First-principles data

CdIn2SiO6 (P-6m2) | PBEsol | unit cell volume (10 atoms) 127.2 Å³
Cs3TlTeS (P2_1/m) | optB86b-vdW | volume of the conventional unit cell 487.0 Å³ | number of formula units Z 2
MnNi2 (Immm) | BEEF-vdW (remark: not the ground state; doubtful: it relaxed to a cell whose proportions differ from the given one's by over 8%) | unit-cell volume 71.17 Å³ | number of formula units Z 2
HfZr2N3 (C2/m) | WC | volume of the conventional unit cell (Z = 2) 141.2 Å³
Nb5Pb (Cmmm) | PBEsol | cell volume (Z = 2) 219.5 Å³
LuN2 (Fm-3m) | PBEsol | cell volume 148.0 Å³ | number of atoms in the cell 12
TaCuSn (P63/mmc) | LDA | volume of the unit cell (Z = 2) 97.23 Å³
Hf2ZrTiN4 (P3m1) | PET-OMAD-S (machine-learned potential) | conventional cell volume 87.60 Å³ | number of formula units Z 1